First-principles data

DFT-r2SCAN predicts that AuCoPa (Cmcm) has a unit cell volume of 217.9 Å³ and a number of formula units Z of 4. PET-OMat-S (machine-learned potential) gives MgO (Fm-3m) a volume of the unit cell (Z = 4) of 77.12 Å³ and a volume per atom of 9.640 Å³. DFT (LDA) gives Al3PAs2 (I-4m2) a cell volume V (Z = 2) of 257.4 Å³. r2SCAN+U gives CoLu₂BaO₅ (Pnma) a volume of the conventional unit cell (36 atoms) of 477.0 Å³ and a volume per atom of 13.25 Å³. DFT-r2SCAN gives LiSb3O4Br2 (Amm2) a unit-cell volume of 352.6 Å³ and a number of atoms in the cell of 20. MACE-MPA-0 (machine-learned potential) gives Nb₂V₂CN (P3m1) a volume of the unit cell of 73.94 Å³ and a number of formula units Z of 1. TPSS predicts that HfZrMoRh (P4mm) has a unit-cell volume (4 atoms) of 70.90 Å³ and a volume per atom of 17.73 Å³. DFT-PBEsol predicts that Y2Si3N4O3 (P-421m) has a unit-cell volume of 280.6 Å³ and a number of formula units Z of 2.